Compound & Method & Remark & Result \\
\hline
hafnium disulfide (0001) (P-3m1) on aluminum nitride (10-10) (P63mc), coincidence cell 3 & r2SCAN+rVV10 & - & work of separation W_sep 0.470 J/m^2; smallest cross-interface atomic separation 2.55 angstrom; interface dipole -0.0911 eV \\
magnesium oxide (100) (Fm-3m) on potassium azide (001) (I4/mcm) & r2SCAN+rVV10 & - & work of separation W_sep 0.297 J/m^2; smallest cross-interface atomic separation 2.66 angstrom; interface dipole 0.250 eV \\
calcium manganite (010) (Pnma) on bismuth vanadate (010) (C2/c), coincidence cell 2 & r2SCAN+rVV10 & - & work of separation W_sep 1.85 J/m^2; smallest cross-interface atomic separation 1.94 angstrom; interface dipole 0.198 eV \\
R-3m Bi(0001) on P63/mmc Ti2AlC(0001) & r2SCAN+rVV10 & - & work of separation W_sep 2.52 J/m^2; smallest cross-interface atomic separation 2.82 angstrom; contact potential -0.62 eV \\
R-3c Ga2O3(01-12) on R-3c GaF3(01-12) & r2SCAN+rVV10 & - & work of separation W_sep 1.50 J/m^2; smallest cross-interface atomic separation 1.84 angstrom; interface dipole -3.02 eV \\
AuSn4 (001) (Ccce) on rubidium bromide (100) (Fm-3m) & r2SCAN+rVV10 & this method failed a lab check: work of separation & work of separation W_sep 0.21 J/m^2 \\
P-3m1 PtSe2(0001) on P63/mmc NiSb(10-10) & r2SCAN+rVV10 & - & work of separation W_sep 0.36 J/m^2; smallest cross-interface atomic separation 2.92 angstrom; contact potential 0.20 eV \\
silver thioarsenite (11-20) (R3c) on CaMg2As2 (10-11) (P-3m1) & r2SCAN+rVV10 & - & work of separation W_sep 0.964 J/m^2; smallest cross-interface atomic separation 2.44 angstrom; interface dipole 1.39 eV \\
scandium trialuminide (111) (Pm-3m) on titanium aluminide (101) (P4/mmm) & r2SCAN+rVV10 & - & work of separation W_sep 3.48 J/m^2; smallest cross-interface atomic separation 2.75 angstrom; contact potential 0.01 eV \\
P6/mmm LaZn5(0001) on F-43m ZnS(110) & r2SCAN+rVV10 & this method failed a lab check: work of separation & work of separation W_sep 1.03 J/m^2 \\
Si3Ge (112) (P-4m2) [diamond structure (110)] on zinc silicon arsenide (110) (I-42d) & r2SCAN+rVV10 & - & work of separation W_sep 2.45 J/m^2; smallest cross-interface atomic separation 2.34 angstrom; interface dipole 0.196 eV \\
magnesium germanide (111) (Fm-3m) on Cu2HgSiSe4 (010) (Pmn21) & r2SCAN+rVV10 & - & work of separation W_sep 0.67 J/m^2; smallest cross-interface atomic separation 2.25 angstrom; interface dipole -0.96 eV \\
ruthenium aluminide (110) bonded to hafnium germanate (001) & r2SCAN+rVV10 & this method failed its lab check & work of separation W_sep 1.42 J/m^2; work of adhesion Wad (at most 2γ_metal) 1.42 J/m^2; wetting angle θ 118 degrees \\
bilayer MnAs2Te4 & r2SCAN+rVV10 & this method failed a lab check: work of separation & ideal work of separation 0.334 J/m^2 \\
Fm-3m Ag(100) on P4/nmm PbBrF(001) & r2SCAN+rVV10 & this method failed a lab check: work of separation & work of separation W_sep 0.444 J/m^2 \\
molybdenum disilicide (110) (I4/mmm) on BaMg2As2 (0001) (P-3m1) & r2SCAN+rVV10 & this method failed a lab check: work of separation & work of separation W_sep 1.51 J/m^2 \\
palladium diarsenide (110) (Pa-3) on nickel disilicide (110) (Fm-3m) & r2SCAN+rVV10 & - & work of separation W_sep 1.76 J/m^2; smallest cross-interface atomic separation 2.24 angstrom; contact potential -0.03 eV \\
NbIr3 (111) (Pm-3m) on zinc fluoride (101) (P42/mnm) & r2SCAN+rVV10 & this method failed a lab check: work of separation & work of separation W_sep 1.50 J/m^2 \\
gallium oxide (01-12) (R-3c) on MgPdF6 (01-12) (R-3) & r2SCAN+rVV10 & - & work of separation W_sep 0.89 J/m^2; smallest cross-interface atomic separation 1.90 angstrom; interface dipole -1.85 eV \\
germanium dioxide (100) (P42/mnm) on silica (110) (I-42d) & r2SCAN+rVV10 & - & work of separation W_sep 0.80 J/m^2; smallest cross-interface atomic separation 1.66 angstrom; interface dipole 0.05 eV \\
tungsten disulfide (0001) (P63/mmc) on aluminum arsenide (110) (F-43m) & r2SCAN+rVV10 & - & work of separation W_sep 0.25 J/m^2; smallest cross-interface atomic separation 3.47 angstrom; interface dipole 0.05 eV \\
Ti2GaC (0001) (P63/mmc) on tungsten (110) (Im-3m) & r2SCAN+rVV10 & - & work of separation W_sep 5.09 J/m^2; smallest cross-interface atomic separation 2.60 angstrom; contact potential -0.189 eV \\
tantalum diboride (10-12) (P6/mmm) on Pt2Ge (10-11) (P-62m) & r2SCAN+rVV10 & - & work of separation W_sep 4.17 J/m^2; smallest cross-interface atomic separation 2.05 angstrom; contact potential -1.07 eV \\
iridium (111) bonded to tungsten trioxide (001) & r2SCAN+rVV10 & this method failed a lab check: a work of adhesion's change between two substrates & work of separation W_sep 0.74 J/m^2; work of adhesion Wad (at most 2γ_metal) 0.74 J/m^2; wetting angle θ 138 degrees \\
stack of two VPS3 monolayers & r2SCAN+rVV10 & this method failed a lab check: work of separation & ideal work of separation 0.261 J/m^2 \\
germanium telluride (110) (Fm-3m) on barium metasilicate (001) (P212121) & r2SCAN+rVV10 & - & work of separation W_sep 0.44 J/m^2; smallest cross-interface atomic separation 1.95 angstrom; interface dipole 1.87 eV \\
Fm-3m YN(100) on P21/c HfO2(10-1) & r2SCAN+rVV10 & - & work of separation W_sep 1.74 J/m^2; smallest cross-interface atomic separation 2.13 angstrom; interface dipole -1.35 eV \\
zirconium triselenide (001) (P21/m) on CaZn2As2 (0001) (P-3m1) & r2SCAN+rVV10 & - & work of separation W_sep 0.606 J/m^2; smallest cross-interface atomic separation 2.63 angstrom; interface dipole 0.464 eV \\
molybdenum disulfide (0001) (R3m) on barium magnesium fluoride (010) (Cmc21) & r2SCAN+rVV10 & - & work of separation W_sep 0.31 J/m^2; smallest cross-interface atomic separation 2.98 angstrom; interface dipole 0.11 eV \\
Pnma SrNbO3(010) on I41/a SrWO4(001) & r2SCAN+rVV10 & this method failed a lab check: work of separation & work of separation W_sep 1.76 J/m^2 \\
P63/mmc Re(0001) on Fm-3m Al(111), fit 2 & r2SCAN+rVV10 & - & work of separation W_sep 4.60 J/m^2; smallest cross-interface atomic separation 2.65 angstrom; contact potential 0.807 eV \\
Pm-3m MgAg(110) on P4mm BaTiO3(110) & r2SCAN+rVV10 & this method failed a lab check: work of separation & work of separation W_sep 1.48 J/m^2 \\